Computed values

compound; symmetry; method; result
In6 Mg1 Sn5; Cmmm; r2SCAN meta-GGA; "partial DOS of In 5s states at EF per eV and In atom 0.14; partial DOS of In 5p states at EF per eV and In atom 0.27; partial DOS of Sn 5s states at EF per eV and Sn atom 0.084; partial DOS of Sn 5p states at EF per eV and Sn atom 0.44"
Bi1 Mg1 Pd6; P4/mmm; r2SCAN meta-GGA; "partial DOS of Pd 4d states at EF per eV and Pd atom 0.50; partial DOS of Bi 6s states at EF per eV and Bi atom 0.016; partial DOS of Bi 6p states at EF per eV and Bi atom 0.26"
Cu1 Rh3 Y2; R-3m; r2SCAN meta-GGA; "partial DOS of Y 4d states at EF per eV and Y atom 0.56; partial DOS of Rh 4d states at EF per eV and Rh atom 0.77; partial DOS of Cu 3d states at EF per eV and Cu atom 0.35"
Cu6GaAl; Pmm2; r2SCAN meta-GGA; "partial DOS of Cu 3d states at EF per eV and Cu atom 0.11; partial DOS of Ga 4s states at EF per eV and Ga atom 0.11; partial DOS of Ga 4p states at EF per eV and Ga atom 0.44; partial DOS of Al 3p states at EF per eV and Al atom 0.46"
O9 Sc1 Sr3 Ti2; P-3m1; r2SCAN meta-GGA; "partial DOS of Sr 4d states at EF per eV and Sr atom 0.028; partial DOS of Sc 3d states at EF per eV and Sc atom 0.004; partial DOS of Ti 3d states at EF per eV and Ti atom 0.004; partial DOS of O 2p states at EF per eV and O atom 0.46"
Ag1 Al2 Sc4 Zn1; R-3m; r2SCAN meta-GGA; "partial DOS of Sc 3d states at EF per eV and Sc atom 1.06; partial DOS of Ag 4d states at EF per eV and Ag atom 0.14; partial DOS of Zn 3d states at EF per eV and Zn atom 0.013; partial DOS of Al 3p states at EF per eV and Al atom 0.14"
Pd2 Rh2 Ru1; P-3m1; r2SCAN meta-GGA; "partial DOS of Ru 4d states at EF per eV and Ru atom 0.91; partial DOS of Rh 4d states at EF per eV and Rh atom 0.98; partial DOS of Pd 4d states at EF per eV and Pd atom 1.04"
LaRh3Ga2; P6/mmm; r2SCAN meta-GGA; "partial DOS of La 5d states at EF per eV and La atom 0.52; partial DOS of La 4f states at EF per eV and La atom 0.077; partial DOS of Rh 4d states at EF per eV and Rh atom 0.48; partial DOS of Ga 4s states at EF per eV and Ga atom 0.035; partial DOS of Ga 4p states at EF per eV and Ga atom 0.37"
ordered Ba2.5Sr0.5Zn2; P4/mmm; r2SCAN meta-GGA; "partial DOS of Ba 5d states at EF per eV and Ba atom 0.94; partial DOS of Sr 4d states at EF per eV and Sr atom 0.75; partial DOS of Zn 3d states at EF per eV and Zn atom 0.005"
Cu1 Ga4 La2 Rh3; P-4m2; r2SCAN meta-GGA; "partial DOS of La 5d states at EF per eV and La atom 0.79; partial DOS of La 4f states at EF per eV and La atom 0.10; partial DOS of Rh 4d states at EF per eV and Rh atom 0.61; partial DOS of Cu 3d states at EF per eV and Cu atom 0.15; partial DOS of Ga 4s states at EF per eV and Ga atom 0.059; partial DOS of Ga 4p states at EF per eV and Ga atom 0.56"
Sr2Pt4SbAs3; P-4m2; r2SCAN meta-GGA; "partial DOS of Sr 4d states at EF per eV and Sr atom 0.37; partial DOS of Pt 5d states at EF per eV and Pt atom 0.45; partial DOS of Sb 5s states at EF per eV and Sb atom 0.088; partial DOS of Sb 5p states at EF per eV and Sb atom 0.35; partial DOS of As 4s states at EF per eV and As atom 0.065; partial DOS of As 4p states at EF per eV and As atom 0.53"
Au2 Ba2 In3; C2/m; r2SCAN meta-GGA; "partial DOS of Ba 5d states at EF per eV and Ba atom 0.73; partial DOS of Au 5d states at EF per eV and Au atom 0.097; partial DOS of In 5s states at EF per eV and In atom 0.071; partial DOS of In 5p states at EF per eV and In atom 0.54"
Al4 Ir1 Sc5; P4/mmm; r2SCAN meta-GGA; "partial DOS of Sc 3d states at EF per eV and Sc atom 0.47; partial DOS of Ir 5d states at EF per eV and Ir atom 0.60; partial DOS of Al 3p states at EF per eV and Al atom 0.12"
Al1 Ni1 Sc2; P4/mmm; r2SCAN meta-GGA; "partial DOS of Sc 3d states at EF per eV and Sc atom 0.56; partial DOS of Ni 3d states at EF per eV and Ni atom 0.53; partial DOS of Al 3p states at EF per eV and Al atom 0.33"
Fe1 Mo2 W1; Cmmm; r2SCAN meta-GGA; "partial DOS of W 5d states at EF per eV and W atom 0.30; partial DOS of Mo 4d states at EF per eV and Mo atom 0.51; partial DOS of Fe 3d states at EF per eV and Fe atom 0.42"
Ga2 Sc2 Zn1; C2/m; r2SCAN meta-GGA; "partial DOS of Sc 3d states at EF per eV and Sc atom 0.76; partial DOS of Zn 3d states at EF per eV and Zn atom 0.014; partial DOS of Ga 4s states at EF per eV and Ga atom 0.014; partial DOS of Ga 4p states at EF per eV and Ga atom 0.21"